1. SbGaSe2Te (R3m), sheet, 2 layers: PBE+D3(BJ) cleavage energy 0.50 J m-2
2. rhombohedral SnBiSbTe4 (R3m, no. 160), nanosheet, 1 layer: rev-vdW-DF2 (remark: doubtful) cleavage energy 0.41 J m-2
3. α-tin monoselenide, nanosheet, 2 layers: rev-vdW-DF2 cleavage energy 0.48 J m-2
4. WReS4 (Cm), sheet, 1 layer: PBE+D3(BJ) cleavage energy 0.58 J m-2
5. tetragonal CaBiS2F (P4/nmm, no. 129), nanosheet, 2 layers: PBE+D3(BJ) cleavage energy 0.66 J m-2
6. monoclinic YScCl2 (P2/m, no. 10), nanosheet, 2 layers: PBE+D3(BJ) cleavage energy 0.26 J m-2
7. monoclinic SnPtS2Se2 (P2/m, no. 10), nanosheet, 2 layers: r2SCAN+rVV10 cleavage energy 0.31 J m-2
8. 3R-tungsten disulfide, nanosheet, 5 layers: PBE+D3(BJ) cleavage energy 0.58 J m-2
9. 3R-tantalum disulfide (R3m, no. 160), nanosheet, 1 layer: PBE+D3(BJ) cleavage energy 0.54 J m-2
10. monoclinic ordered W0.5Mo0.5Te2 (C2/m, no. 12), nanosheet, 2 layers: PBE+D3(BJ) cleavage energy 0.63 J m-2
11. tetragonal FeTe (P4/nmm), sheet, 3 layers: PBE+D3(BJ) cleavage energy 0.63 J m-2
12. monoclinic lithium tetrachlorogallate (C2/m, no. 12), nanosheet, 1 layer: PBE+D3(BJ) cleavage energy 0.20 J m-2